Compound & Space group & System & Method & Remark & Result \\
\hline
C10H10N2O2S & Cc, monoclinic & - & r2SCAN+rVV10 & - & shortest H–N bond length 1.04 Å; shortest C–H bond length 1.08 Å; shortest C–O bond length 1.21 Å; shortest C–N bond length 1.32 Å; shortest C–S bond length 1.74 Å \\
fcc Cu & - & isolated Ba impurity & DFT-r2SCAN & it replaces Cu & solution energy relative to the elemental solute 4.22 eV; enthalpy of solution at saturation 4.37 eV; volume change 24.3 Å³ per solute atom; vacancy–solute binding energy at the most strongly binding neighbor site 1.81 eV \\
Y2MnCoSi2C(100) surface & Cm, monoclinic & outermost layer a half layer of Y, subsurface C, Y and Si and, on the other side, outermost layer a half layer of Y, subsurface Si & DFT-r2SCAN & - & average surface formation energy 1.97 J m-2; tensile surface stress averaged over both faces and all in-plane directions 0.9 N/m \\
CaTiPb2O6 & P4mm, tetragonal & biaxial ε_∥ = -0.75%, (001) plane & DFT-r2SCAN & - & unit-cell parameter a 3.876 Å; c lattice constant 9.419 Å; calculated density 7.021 g/cm3; average nearest-neighbor distance 2.068 Å; shortest Ti–neighbor distance in the first coordination shell 1.734 Å; maximum first-shell Ti–neighbour separation r_max 1.734 Å \\
La2PdSi3 & Fmmm, orthorhombic & Ca incorporated on the La sublattice (Ca_La) (next to 4 Pd and 8 Si), 1 out of 8 & DFT-PBEsol & - & substitution energy E_sub 0.66 eV \\
Co4Ni & C2/m, monoclinic & - & DFT-PBEsol & - & volume per atom 10.4 Å³/atom \\
Sr3Lu2O6 & I4/mmm, tetragonal & electrons in the conduction band & r2SCAN + spin-orbit coupling & - & S at carrier concentration 1e+18 cm⁻³ and T = 600 K -510 μV/K; S at carrier concentration 1e+19 cm⁻³ and T = 600 K -318 μV/K; S at carrier concentration 1e+20 cm⁻³ and T = 600 K -167 μV/K; S at carrier concentration 1e+21 cm⁻³ and T = 600 K -64 μV/K \\
SrNb2O6 & Pbam, orthorhombic & mobile holes (h⁺) & HSE06 + spin-orbit coupling & - & (PF/τ)_max (300 K) 15 ×10¹⁰ W/(m K² s); (PF/τ)_max (600 K) 32 ×10¹⁰ W/(m K² s); (PF/τ)_max (900 K) 44 ×10¹⁰ W/(m K² s) \\